Calculated properties

1. Li<sub>5</sub>CuO<sub>2</sub>Te (space group #123): PBEsol lowest optical phonon at the zone centre (negative if imaginary) 112.2 cm⁻¹, mean electronic relative permittivity 4.950, long-wavelength refractive index (mean over directions) 2.225
2. Ti<sub>7</sub>Mn<sub>2</sub> (space group #12), biaxially strained by -1.6% in the (001) plane: SevenNet-l3i5 (machine-learned potential) volume 15 Å³ per atom
3. Ba<sub>3</sub>(UO<sub>2</sub>)<sub>2</sub>(As<sub>2</sub>O<sub>7</sub>)(AsO<sub>4</sub>)<sub>2</sub> (space group #15): r2SCAN electron density of states mass 34 m_e, effective density of conduction states at 300 K 5.1e+21 per cm³, distance to the next conduction band 0.00 eV, hole mass 19 m_e, hole density of states mass 15 m_e, effective density of valence states at 300 K 1.5e+21 per cm³
4. C24H28Cl4N4O4Pt (space group P-1): r2SCAN+rVV10 cohesive energy with spin-orbit coupling 4.67 eV/atom
5. Ba3LaInSe6 (space group R-3c), at 600 K: r2SCAN+rVV10 lattice thermal conductivity within one 100 nm grain (a) 0.58 W/(m K), lattice thermal conductivity within one 100 nm grain (b) 0.58 W/(m K), lattice thermal conductivity within one 100 nm grain (c) 0.83 W/(m K)
6. zincblende ZnS, Zn-on-S antisite (ZnS), under the most favorable growth conditions for the defect: r2SCAN with HSE06 band edges formation energy with Fermi level in mid gap 2.85 eV
7. MoPtNi<sub>2</sub> (space group #139): PBEsol lowest optical phonon at the zone centre (negative if imaginary) 154.1 cm⁻¹, resistivity from phonons at 300 K (in the basal plane) 12.32 μΩ cm, resistivity from phonons at 300 K (along c) 48.67 μΩ cm, electron-phonon coupling constant λ 0.351, electrons' mean free path at 300 K 5.532 nm
8. V<sub>2</sub>RuSi (space group #40): r2SCAN interband ε2 (0.5 eV) 52, interband ε2 (0.75 eV) 43, interband ε2 (1 eV) 45, interband ε2 (1.25 eV) 41, interband ε2 (1.5 eV) 39, interband ε2 (2 eV) 32
9. La<sub>2</sub>YPt (space group #62): r2SCAN site moments (La) 0.05 μB, site moments (Y) 0.04 μB
10. Cr<sub>2</sub>Ru<sub>3</sub>Al (space group #164), (01-12)-oriented surface: r2SCAN surface energy 2.8 J/m²
11. CsSbS<sub>6</sub> (space group #14): r2SCAN+rVV10 shear modulus 8.3 GPa, Young's modulus 21.0 GPa, Poisson ratio 0.27, density 3.25 g/cm³, hydrostatic bulk modulus 14.7 GPa, universal anisotropy index 0.32
12. NOClF4 (space group I4cm), at 3 GPa: rVV10 volume 13 Å³ per atom
13. Rb<sub>3</sub>K<sub>4</sub>O<sub>2</sub>I<sub>3</sub> (space group #71): r2SCAN+rVV10 mean Bader charge (Rb) 0.77 e, mean Bader charge (K) 0.80 e, mean Bader charge (O) -1.52 e, mean Bader charge (I) -0.82 e
14. MgAuF<sub>6</sub> (space group #15): r2SCAN electron density of states mass 6.9 m_e, effective density of conduction states at 300 K 4.5e+20 per cm³, distance to the next conduction band of its spin 0.17 eV, hole mass 47 m_e, hole density of states mass 21 m_e, effective density of valence states at 300 K 2.4e+21 per cm³
15. BaLaCuTe<sub>3</sub> (space group #11): r2SCAN+rVV10 shifted to the HSE06 gap refractive index at 589 nm (at 36° from a) 2.98, refractive index at 589 nm (along b) 3.16, refractive index at 589 nm (at 49° from c) 3.24
16. ScSb (space group #123): WC computed band gap 0.0 eV
17. La4RhPd2 (space group Cm): r2SCAN volume 28 Å³ per atom
18. HgMnTe<sub>2</sub> (space group #160): r2SCAN+rVV10 volume 27 Å³ per atom
19. TlPTeO<sub>5</sub> (space group #2), at 300 kelvin: r2SCAN median speed (heat carriers along the best direction) 1.5 km/s, median lifetime (heat carriers along the best direction) 1.1 ps
20. Mg<sub>4</sub>Ag<sub>3</sub>Au<sub>2</sub> (space group #12): r2SCAN volume 18 Å³ per atom
21. La<sub>4</sub>ScGa<sub>5</sub> (space group #123): r2SCAN plasma frequency 3.24 eV, rms Fermi velocity 4.74 ×10⁵ m/s, resistivity times mean free path 26.4 ×10⁻¹⁶ Ω m², lowest plasma frequency 2.38 eV, highest plasma frequency 3.60 eV, resistivity times mean free path along best axis 21.4 ×10⁻¹⁶ Ω m²
22. β-AgVO<sub>3</sub> (space group #8), vacant O site (Va<sub>O</sub>), site 2a: 0.43 0 0.85: r2SCAN with HSE06 band edges unpaired electrons (charge +2) 0.00, unpaired electrons (charge +1) 1, unpaired electrons (charge -1) 1
23. SrV2O(PO4)2 (space group Pnma): r2SCAN+U isochoric specific heat at 298 K 0.593 J/(g K)
24. Sr<sub>5</sub>Mg<sub>4</sub>Ag (space group #123): r2SCAN resistivity times mean free path along worst axis 18.2 ×10⁻¹⁶ Ω m²